| formula | symmetry | functional | density of states effective mass of holes [m0] | effective DOS N$_v$ (T = 300 K) [cm⁻³] | E(VB) − E(VB−1) [eV] |
|---|---|---|---|---|---|
| CeS$_3$ | P2$_1$/m | r²SCAN+rVV10 | 6.0 | 3.6e+20 | 0.01 |